First-principles data

Hf2TiVO8 in Pmmm
functional: PBEsol
cell volume V: 269.1 Å³
number of formula units Z: 2

Fe2SnGe in Fm-3m
functional: r²SCAN
cell volume V: 214.4 Å³
number of formula units Z: 4

BaLa$_{2}$PtO$_{5}$ in P4/mbm
functional: r²SCAN
cell volume V (18 atoms): 283.7 Å³

SrIr in P6$_{3}$/mmc
functional: r²SCAN
cell volume V (Z = 2): 109.9 Å³